Simulation summary

compound; space group; theory; highest infrared-active longitudinal optical mode frequency [cm^-1]
Bi3ScSe6; P21/m; r2SCAN and r2SCAN+rVV10; 230
Mg2Mn(PO4)2; P21/c; r2SCAN+U and HSE06; 1189
Ga₂Te₃; #109; r2SCAN and r2SCAN+rVV10; 261
CaS₂Se₂Y₂; #10; r2SCAN and r2SCAN+rVV10; 348